{"compound": "Ca2ZnSb2", "space_group": "Cmc21", "method": "r2SCAN+rVV10", "stiffness coefficient c11 [GPa]": 106, "stiffness coefficient c12 [GPa]": 35.3, "stiffness coefficient c13 [GPa]": 29.6, "stiffness coefficient c22 [GPa]": 78.7, "stiffness coefficient c23 [GPa]": 26.6, "stiffness coefficient c33 [GPa]": 37.5}
{"compound": "ZnV2O4", "space_group": "I41/a", "method": "r2SCAN+U", "stiffness coefficient c11 [GPa]": 280, "stiffness coefficient c12 [GPa]": 132, "stiffness coefficient c13 [GPa]": 151, "stiffness coefficient c33 [GPa]": 263, "stiffness coefficient c44 [GPa]": 88.3, "stiffness coefficient c66 [GPa]": 59.3}
{"compound": "Ca2CoIr2", "space_group": "Immm", "method": "DFT (r2SCAN)", "stiffness coefficient c44 [GPa]": 29.0, "stiffness coefficient c55 [GPa]": 29.3, "stiffness coefficient c66 [GPa]": 61.6}
{"compound": "RbCrCl3", "space_group": "C2/c", "method": "r2SCAN+U+rVV10", "stiffness coefficient c44 [GPa]": 2.7, "stiffness coefficient c55 [GPa]": 7.1, "stiffness coefficient c66 [GPa]": 11.2, "stiffness coefficient c15 [GPa]": -1.2, "stiffness coefficient c25 [GPa]": 1.2, "stiffness coefficient c35 [GPa]": 6.9}
{"compound": "LaRhSi2", "space_group": "Cmcm", "method": "DFT (r2SCAN)", "stiffness coefficient c11 [GPa]": 178, "stiffness coefficient c12 [GPa]": 83.6, "stiffness coefficient c13 [GPa]": 76.9, "stiffness coefficient c22 [GPa]": 215, "stiffness coefficient c23 [GPa]": 97.1, "stiffness coefficient c33 [GPa]": 183}
{"compound": "InNb3(PO4)6", "space_group": "R3", "method": "DFT (r2SCAN)", "stiffness coefficient c11 [GPa]": 126, "stiffness coefficient c12 [GPa]": 24.1, "stiffness coefficient c13 [GPa]": 42.8, "stiffness coefficient c33 [GPa]": 66.4, "stiffness coefficient c44 [GPa]": 48.6, "stiffness coefficient c14 [GPa]": -11.5}
{"compound": "In2WO6", "space_group": "P212121", "method": "DFT (r2SCAN)", "stiffness coefficient c11 [GPa]": 208, "stiffness coefficient c12 [GPa]": 127, "stiffness coefficient c13 [GPa]": 129, "stiffness coefficient c22 [GPa]": 266, "stiffness coefficient c23 [GPa]": 123, "stiffness coefficient c33 [GPa]": 270}
{"compound": "Mg2(PO4)Cl", "space_group": "Pna21", "method": "DFT (r2SCAN)", "stiffness coefficient c44 [GPa]": 45.6, "stiffness coefficient c55 [GPa]": 38.2, "stiffness coefficient c66 [GPa]": 25.8}
{"compound": "SrIn(PO4)2", "space_group": "C2/m", "method": "DFT (r2SCAN)", "stiffness coefficient c46 [GPa]": -4.4}
{"compound": "Sr4FeSbO8", "space_group": "Cmmm", "method": "r2SCAN+U", "stiffness coefficient c44 [GPa]": 58.6, "stiffness coefficient c55 [GPa]": 80.3, "stiffness coefficient c66 [GPa]": 67.7}
{"compound": "Zn2GeSe4", "space_group": "I-42m", "method": "DFT (r2SCAN)", "stiffness coefficient c11 [GPa]": 61.0, "stiffness coefficient c12 [GPa]": 22.3, "stiffness coefficient c13 [GPa]": 35.2, "stiffness coefficient c33 [GPa]": 62.7, "stiffness coefficient c44 [GPa]": 36.3, "stiffness coefficient c66 [GPa]": 27.2}
{"compound": "PdSiSe3", "space_group": "C2/m", "method": "r2SCAN+rVV10", "stiffness coefficient c44 [GPa]": 20.5, "stiffness coefficient c55 [GPa]": 4.4, "stiffness coefficient c66 [GPa]": 7.0, "stiffness coefficient c15 [GPa]": -0.3, "stiffness coefficient c25 [GPa]": -0.4, "stiffness coefficient c35 [GPa]": -0.1}